First-principles data

Formula; Symmetry; Method; Width of the fully spin-polarized energy window below the VBM [eV]; Spin splitting between the conduction band edges [eV]
MnZr2TaO8; C2/m; r²SCAN+U; 0.40; 1.69
monoclinic Cr3Fe3Li4Nb2O16; Cm, No. 8; r²SCAN+U; 0.43; 0.38
monoclinic FNa2NiO4P; P21/c, No. 14; r²SCAN+U; 0.24; 0.73
SrMnO4; P21/c; r²SCAN+U; 1.41; 1.00
Sr2UNpO6; P21/c; r²SCAN+U; 2.82; 0.59
trigonal BrF3Mn2; P-3m1, No. 164; r²SCAN+U+rVV10; 1.64; 0.58
triclinic Co2CrMn3O24P6; P1, No. 1; r²SCAN+U; 0.26; 0.24
monoclinic C12H8FeMoN2O4; P21/m, No. 11; r²SCAN+rVV10; 1.40; 0.18
tetragonal AgBaCe2S5; I4/mcm, No. 140; r²SCAN; 0.18; 0.63
orthorhombic AgCuO4Ru; Imma, No. 74; r²SCAN+U; 0.05; 1.14
C12H8N2O9P2VZn2; P-1; r²SCAN+rVV10; 1.44; 0.00
monoclinic F6MgNb; C2/m, No. 12; r²SCAN; 5.38; 0.48